Calculated properties

1T-VSe2 [P-3m1] by HISS -> magnetic moment 1.39 μB per formula unit
NiCu$_{2}$GaP$_{4}$ [Pmn2$_{1}$] by r2SCAN+rVV10 -> magnetic moment 0.00 μB per formula unit
MgZr5In3 [P63/mcm] by r2SCAN -> magnetic moment per formula unit 0.00 μB
Zr$_{3}$TaC$_{2}$N$_{2}$ [R$\bar{3}$m] by r2SCAN -> total magnetic moment 0.00 μB per formula unit
osmium(IV) chloride [Cmmm] by r2SCAN -> total spin moment per formula unit 0.00 μB
Zr4RhGa [I422] by r2SCAN -> net magnetic moment 0.00 μB per formula unit
Li$_{3}$BaCaPN$_{4}$ [P2$_{1}$] by PBE0 -> magnetic moment per formula unit 0.00 μB
ScCuGe [P$\bar{6}$2m] by r2SCAN -> total spin moment 0.00 μB/formula unit
HfPdGe [P6$_{3}$mc] by r2SCAN -> net magnetic moment 0.00 μB per formula unit
La$_{2}$FeGaC [P4/mmm] by vdW-DF2 (remark: another spin order may be lower) -> magnetic moment 0.64 μB/formula unit
alpha-trisilicon tetranitride by r2SCAN+rVV10 -> magnetic moment 0.00 μB per formula unit
ZrTaNbMoS$_{8}$ [Pmm2] by r2SCAN+D3(BJ) (remark: doubtful: two programs disagree under rVV10; another spin order may be lower) -> magnetic moment 0.92 μB/formula unit
NaTi$_{6}$Cr$_{2}$O$_{13}$ [R$\bar{3}$] by r2SCAN -> magnetic moment per formula unit 0.00 μB
dicobalt diphosphate [C2/m] by LDA+U (remark: other calculations of this phase find no net moment) -> magnetic moment 6.00 μB/formula unit
V4S5Te3 [P3m1] by LDA (remark: another spin order may be lower) -> magnetic moment 3.55 μB/formula unit
Mg$_{2}$ZrAu$_{3}$ [P4/mmm] by r2SCAN -> total spin moment per formula unit 0.00 μB
NaSrBe$_{2}$Ge$_{2}$ [P6$_{3}$/mmc] by r2SCAN -> net magnetic moment 0.00 μB per formula unit
Ta2FeCu [P4/mmm] by r2SCAN (remark: another spin order may be lower) -> total spin moment 1.09 μB per formula unit
indium monobromide [Fm$\bar{3}$m] by HSE06+D3 -> total magnetic moment per formula unit 0.00 μB
NiFeF$_{5}$ [C2/m] by r2SCAN -> total magnetic moment 0.00 μB/formula unit
FeBON [Pmc2$_{1}$] by r2SCAN -> total spin moment 0.00 μB per formula unit
YCu$_{2}$Si$_{2}$ [P4/nmm] by r2SCAN -> total magnetic moment per formula unit 0.00 μB
KAuBr3 [C2/m] by r2SCAN+rVV10 -> net magnetic moment 0.00 μB per formula unit
Gd$_{2}$Mn$_{2}$O$_{5}$ [Pbam] by PBE+U -> magnetic moment 0.00 μB per formula unit